DFT results

Q: What does r2SCAN meta-GGA give for GaInAg2Sr (#44)?
A: The reflectance (λ = 450 nm) is 62 %, the reflectance (λ = 550 nm) is 66 %, the reflectance (λ = 633 nm) is 61 % and the reflectance (λ = 650 nm) is 62 %.

Task: estimate the r2SCAN meta-GGA result for PdSc6P2S3 (#12).
Answer: reflectance (λ = 450 nm) 33 %, reflectance (λ = 550 nm) 31 %, reflectance (λ = 633 nm) 33 % and reflectance (λ = 650 nm) 35 %

Task: estimate the r2SCAN meta-GGA result for InCr4GeC2 (#187).
Answer: reflectance (λ = 450 nm) 50 %, reflectance (λ = 550 nm) 50 %, reflectance (λ = 633 nm) 51 % and reflectance (λ = 650 nm) 51 %

Task: estimate the r2SCAN meta-GGA result for CuCaSi2 (#63).
Answer: reflectance (λ = 450 nm) 46 %, reflectance (λ = 550 nm) 45 %, reflectance (λ = 633 nm) 46 % and reflectance (λ = 650 nm) 45 %

Q: What does r2SCAN meta-GGA give for Y3Pd3Ga8 (C2/m)?
A: The reflectance (λ = 450 nm) is 53 %, the reflectance (λ = 550 nm) is 57 %, the reflectance (λ = 633 nm) is 60 % and the reflectance (λ = 650 nm) is 61 %.

Q: What does r2SCAN meta-GGA give for Zn4Au2Hf3 (#12)?
A: The reflectance (λ = 450 nm) is 50 %, the reflectance (λ = 550 nm) is 56 %, the reflectance (λ = 633 nm) is 58 % and the reflectance (λ = 650 nm) is 57 %.

Task: estimate the r2SCAN meta-GGA result for ZnNi2P2 (#12).
Answer: reflectance (λ = 450 nm) 47 %, reflectance (λ = 550 nm) 48 %, reflectance (λ = 633 nm) 50 % and reflectance (λ = 650 nm) 50 %

Q: What does r2SCAN meta-GGA give for Ga2MnTa3C2 (#156)?
A: The reflectance (λ = 450 nm) is 48 %, the reflectance (λ = 550 nm) is 47 %, the reflectance (λ = 633 nm) is 50 % and the reflectance (λ = 650 nm) is 50 %.

Q: What does r2SCAN meta-GGA give for Al4Ni2LaCa (#38)?
A: The reflectance (λ = 450 nm) is 52 %, the reflectance (λ = 550 nm) is 51 %, the reflectance (λ = 633 nm) is 49 % and the reflectance (λ = 650 nm) is 50 %.

Task: estimate the r2SCAN meta-GGA result for GaCa2Ge (#38).
Answer: reflectance (λ = 450 nm) 43 %, reflectance (λ = 550 nm) 45 %, reflectance (λ = 633 nm) 49 % and reflectance (λ = 650 nm) 48 %

Task: estimate the r2SCAN meta-GGA result for Al4RuSr (#51).
Answer: reflectance (λ = 450 nm) 49 %, reflectance (λ = 550 nm) 49 %, reflectance (λ = 633 nm) 45 % and reflectance (λ = 650 nm) 44 %

Task: estimate the r2SCAN+rVV10 result for CrBiSe2 (#166).
Answer: reflectance (λ = 450 nm) 42 %, reflectance (λ = 550 nm) 44 %, reflectance (λ = 633 nm) 42 % and reflectance (λ = 650 nm) 42 %